r²SCAN+U+rVV10 shifted to the HSE06 gap run on NaTlMoCl6 [P-31c] finished: refractive index perpendicular to the c axis at 589 nm = 1.99, n (E ∥ c, λ = 589 nm) = 2.08
r²SCAN shifted to the HSE06 gap with spin–orbit coupling run on Ba2OAtF [C2/m] finished: refractive index (589 nm, 19° from c) = 1.95, real part of the refractive index at 589 nm with the electric field 48° off the a axis = 2.00, b-axis refractive index at 589 nm = 2.01
r²SCAN+U shifted to the HSE06 gap run on MgMn2(PO4)2 [P1] finished: refractive index (589 nm, 12° from c) = 1.63, real part of the refractive index at 589 nm with the electric field 19° off the a axis = 1.64, index of refraction at 589 nm along a principal axis tilted 46° from b = 1.65
r²SCAN+U shifted to the HSE06 gap run on GaVO3 [Pnma] finished: a-axis refractive index at 589 nm = 2.47, b-axis refractive index at 589 nm = 2.10, n (E ∥ c, λ = 589 nm) = 2.33